compound & symmetry & method & remark & result \\
\hline
In5N2P3 & Cm, #8 & r²SCAN & - & conventional cell volume (Z = 2) 429.1 Å³ \\
Ga3Zn3Pd2Ir & P-62m, #189 & r²SCAN & - & conventional cell volume (Z = 1) 133.3 Å³ \\
Mo3WO12 & Pm, #6 & LDA+U & - & conventional cell volume (16 atoms) 189.7 Å³; volume per atom 11.86 Å³ \\
Li2CN2 & I4/mmm, #139 & r2SCAN+rVV10 & - & conventional cell volume (10 atoms) 115.0 Å³; volume per atom 11.50 Å³ \\
GaCu2AgTe4 & I-42m, #121 & r²SCAN & - & conventional cell volume (Z = 2) 440.3 Å³ \\
BeCuMg & Imma, #74 & PBE & - & conventional cell volume (12 atoms) 155.5 Å³; volume per atom 12.96 Å³ \\
ZrHfCN & R3m, #160 & r²SCAN & - & conventional cell volume (hexagonal axes, Z = 3) 147.8 Å³ \\
Hg3MgGe2Se8 & C2, #5 & PBE & - & conventional cell volume 781.8 Å³; number of formula units Z 2; volume per atom 27.92 Å³ \\
cubic TiCaO3 & Pm-3m, #221 & PBEsol & - & conventional cell volume 57.05 Å³; number of atoms in the cell 5 \\
Ga2BaH6 & R3m, #160 & rVV10 & - & conventional cell volume (hexagonal axes) 431.9 Å³; number of formula units Z 3; volume per atom 15.99 Å³ \\
Co3LaPu4 & I4/mcm, #140 & PBEsol & doubtful & conventional cell volume (Z = 4) 616.9 Å³ \\
Ga5BaSi3 & Cm, #8 & r²SCAN & - & conventional cell volume (Z = 4) 761.4 Å³ \\
Ra2Sr2HgSi & P21/m & r²SCAN & - & conventional cell volume 486.4 Å³; number of formula units Z 2 \\
Ge2SeTe & R-3m, #166 & PBE & - & conventional cell volume (hexagonal axes) 307.8 Å³; number of formula units Z 3 \\
Si4C3Ge & Amm2, #38 & PET-MAD-S 1.6 (machine-learned potential) & - & conventional cell volume 200.5 Å³; number of atoms in the cell 16; volume per atom 12.53 Å³ \\
BiBa2Cl & R-3m, #166 & SCAN+rVV10 & - & conventional cell volume (hexagonal axes, 12 atoms) 472.0 Å³; volume per atom 39.33 Å³ \\
MoNb3 & Immm, #71 & HSE06 & - & conventional cell volume 137.2 Å³; number of atoms in the cell 8 \\
Ag2SI4 & I4/m, #87 & optB88-vdW & - & conventional cell volume (14 atoms) 486.8 Å³ \\
TeS & P1, #1 & r²SCAN & doubtful: it relaxed to a cell whose proportions differ from the given one's by over 8% & conventional cell volume (Z = 3) 182.1 Å³; volume per atom 30.35 Å³ \\
YIrB & Pnma & r²SCAN & - & conventional cell volume (12 atoms) 198.6 Å³ \\
TiPrGe & P4/nmm, #129 & PET-OMat-S (machine-learned potential) & - & conventional cell volume (6 atoms) 138.0 Å³; volume per atom 23.00 Å³ \\
Hf3B3N & R-3m, #166 & r²SCAN & - & conventional cell volume (hexagonal axes) 475.0 Å³; number of atoms in the cell 42 \\
zincblende MgS & - & PBEsol & - & conventional cell volume (8 atoms) 180.3 Å³ \\
B2NSb & Cm, #8 & LDA & - & conventional cell volume 97.77 Å³; number of atoms in the cell 8 \\
VMg2O3 & Pmma, #51 & r2SCAN+U & - & conventional cell volume 229.9 Å³; number of formula units Z 4; volume per atom 9.580 Å³ \\
K2IClF2 & I4mm, #107 & PBEsol & - & conventional cell volume 297.4 Å³; number of formula units Z 2; volume per atom 24.78 Å³ \\
UGeO4 & I41/a & PET-OMat-S+D3(BJ) (machine-learned potential) & - & conventional cell volume 290.9 Å³; number of formula units Z 4 \\
ZnHgSe2 & P63mc, #186 & LDA & - & conventional cell volume 198.6 Å³; number of formula units Z 2 \\
Sn2Ge5C & R3m, #160 & r²SCAN & - & conventional cell volume (hexagonal axes, 24 atoms) 535.6 Å³ \\
Ag2HgGeS2Te2 & Fmm2 & HISS & - & conventional cell volume 878.7 Å³; number of formula units Z 4; volume per atom 27.46 Å³ \\
Zn2Au5Sr4 & P2/m, #10 & r²SCAN & - & conventional cell volume 287.6 Å³; number of formula units Z 1; volume per atom 26.15 Å³ \\
HgPb5S6 & C2/m, #12 & PET-MAD-S 1.6 (machine-learned potential) & - & conventional cell volume 621.9 Å³; number of formula units Z 2; volume per atom 25.91 Å³ \\